Computed values

With r²SCAN, we obtain for monoclinic AlRh₂La₂ (C2/c) an incompressibility of 88 GPa.
With r²SCAN+U, we obtain for monoclinic Ba₂CoB₂O₆ (C2/m) an incompressibility of 91 GPa.
Calculations on tetragonal Ta₂HfN (P4/nmm) with PBEsol yield an incompressibility of 228 GPa.
With r²SCAN, we obtain for hexagonal Zn₂Au₆Ca (P6/mmm) an incompressibility of 95 GPa.
With LDA, we obtain for tetragonal GaHg₂AgS₄ (I4̄2m) an incompressibility of 71 GPa.
Calculations on hexagonal SnAuNd (P6₃mc) with r²SCAN yield an incompressibility of 82 GPa.
With r²SCAN, we obtain for hexagonal yttrium selenide fluoride (P6̄m2) an incompressibility of 100 GPa.
Calculations on cubic perovskite barium metastannate with LDA yield an incompressibility of 166 GPa. Measurements on it find a bulk modulus of 146 GPa (cubic, ceramic).
With PBEsol, we obtain for Hf5Mo3O (P4/mmm) an incompressibility of 173 GPa.
Calculations on tetragonal CdNa₂I₄ (I4̄2m) with PBEsol yield an incompressibility of 3 GPa.
Calculations on Ta2V2C3 (C2/m) with r²SCAN yield an incompressibility of 249 GPa.
Calculations on tetragonal LaPoCl (P4/nmm) with r²SCAN+rVV10 yield an incompressibility of 58 GPa.